Calculations on trigonal Hf3V8W in P3m1 with DFT-r2SCAN (remark: metallic, and in good metals electrons carry most of the heat) yield a bulk over shear modulus of 13.7, a longitudinal sound speed of 4.36 km/s, a transverse sound speed of 1.12 km/s, a mean sound speed of 1.28 km/s, a Debye temperature of 153 K and a minimum lattice thermal conductivity of 0.59 W/(m K).
Calculations on tetragonal Ba5Mg in P4/mmm with DFT-r2SCAN (remark: metallic, and in good metals electrons carry most of the heat) yield a bulk over shear modulus of 1.44, a longitudinal sound speed of 2.40 km/s, a transverse sound speed of 1.44 km/s, a mean sound speed of 1.59 km/s, a Debye temperature of 122 K and a minimum lattice thermal conductivity of 0.19 W/(m K).
With DFT-r2SCAN, we obtain for rhombohedral Ni3PtAl4 in R3 (remark: metallic, and in good metals electrons carry most of the heat) a bulk over shear modulus of 2.03, a longitudinal sound speed of 6.13 km/s, a transverse sound speed of 3.34 km/s, a mean sound speed of 3.73 km/s, a Debye temperature of 476 K and a minimum lattice thermal conductivity of 1.3 W/(m K).
Calculations on cubic Ag3VTe4 in P-43m with r²SCAN+rVV10 yield a bulk over shear modulus of 2.66, a longitudinal sound speed of 2.37 km/s, a transverse sound speed of 1.19 km/s, a mean sound speed of 1.33 km/s, a Debye temperature of 126 K and a minimum lattice thermal conductivity of 0.26 W/(m K).